With r2SCAN+rVV10, we obtain for C32H26N2O4 (space group P-1) a computed lowest direct bandgap of 0.98 eV. Calculations on Ni2SnTe3 (space group P-3m1) with r2SCAN+rVV10 yield a reflectance at 450 nm of 54 %, a reflectance at 550 nm of 60 %, a reflectance at 633 nm of 64 % and a reflectance at 650 nm of 64 %.